Computed values

According to r²SCAN+rVV10 with HSE06 band edges, the P6_3/mmc NbSe2(0001)/Fm-3m LiI(100) interface (remark: this method failed a lab check: a barrier's change between two metals on one substrate) has an electron barrier of 4.29 eV and a hole barrier of 0.669 eV. According to r²SCAN+rVV10, rhombohedral I8 In3 Mg1 Na3 (R-3m, rhombohedral) has an energy above hull of 52 meV/atom, a cohesive energy of 2.64 eV/atom, a density of 4.20 g/cm³ and a formation energy with spin-orbit coupling of -0.973 eV/atom. At the r2SCAN level, the (111) surface of orthorhombic gadolinium cuprate (Gd2CuO4) (Cmce, orthorhombic) (top layer O, then 2 Cu, from the bulk band edges) shows a surface ionization energy of 5.65 eV. According to optPBE-vdW, rhombohedral Eu1 H1 O1 (R-3m, rhombohedral) (remark: without LO-TO splitting) has a highest zone-center phonon frequency of 907 cm⁻¹. At the r2SCAN level, cubic Co1 In1 Sn1 (F-43m, cubic) shows a colour CIELAB (L*) of 78, a colour CIELAB (a*) of 3, a colour CIELAB (b*) of -5 and a colour CIELAB (C*) of 6. According to r²SCAN+rVV10, the (102) surface of monoclinic zirconium trisulfide (ZrS3) (P2_1/m, monoclinic) (top layer S, then S, Zr, S, S, S and S, from the bulk band edges) has a surface ionization energy of 6.10 eV. According to GAM, tetragonal Ge4 Li3 Ni8 Zn1 (I4/mmm, tetragonal) (remark: doubtful: it relaxed to a cell whose proportions differ from the given one's by over 8%) has a density of states within about 0.4 eV of the Fermi level of 0.524 states/eV per atom. According to SevenNet-0 (machine-learned potential), monoclinic As3 La6 P1 (Cm, monoclinic) (+1% [100] uniaxial strain) (remark: without LO-TO splitting) has a highest zone-center phonon frequency of 222 cm⁻¹. According to r²SCAN with HSE06 band edges, F at the S position in monoclinic Ag2 Ge1 Hg1 S4 (Pc, monoclinic) (under growth conditions most conducive to the defect, on the 2a site at (0.37, 0.33, 0.27)) has a formation energy with Fermi level at valence band top (charge +1) of -0.36 eV, a formation energy with Fermi level at valence band top (charge 0) of 1.16 eV, a formation energy with Fermi level at valence band top (charge -1) of 2.69 eV, a formation energy with Fermi level at valence band top (charge -2) of 4.33 eV and a formation energy with Fermi level at valence band top (charge -3) of 6.41 eV. At the PBEsol level, wurtz-stannite Cu2CdSiSe4 (+2% [100] uniaxial strain) shows a lowest optical phonon at the zone centre (negative if imaginary) of 37.80 cm⁻¹. At the r2SCAN level, orthorhombic As1 Ga3 P2 (Imm2, orthorhombic) shows a density of 4.558 g/cm³, a mean distance to the nearest neighbour of 2.372 Å, a lattice constant a of 3.904 Å, a lattice constant b of 11.71 Å, a lattice constant c of 5.517 Å and a mean distance from the Ga site to its 4 nearest neighbours of 2.390 Å. According to r2SCAN, hexagonal Mn1 Se2 Zr6 (P-62m, hexagonal) has a net magnetic moment of 0.22 μB per atom. At the r²SCAN+rVV10 with HSE06 band edges level, the F-43m TmNiSb(110)/P6_3/mmc K3Bi(10-10) interface (remark: 4f levels left out) shows a conduction offset (film less substrate) of 0.81 eV. At the r²SCAN+D3(BJ) level, triclinic As1 F1 S2 Se3 (P1, triclinic) shows a volume of 25.0 Å³ per atom. At the r²SCAN+rVV10 level, P42/mnm SnO2(100) on P63mc AlN(10-10) shows a work of separation of 2.76 J/m², a shortest distance across of 1.82 Å and an interface dipole of 2.12 eV. At the r²SCAN+U ΔSCF level, tetragonal La2 Mg3 O12 Si3 (I4_1/acd, tetragonal) (remark: in a strongly distorted host) shows a Stokes shift of Ce³⁺ of 0.37 eV.